Calculated properties

PBEsol gives MnRu4Ir (Pm) a cell volume of 78.81 Å³ and a number of atoms in the cell of 6.
PET-MAD-S 1.6 (machine-learned potential) predicts that Ta3VC2 (P3m1) has a unit cell volume (Z = 1) of 78.67 Å³.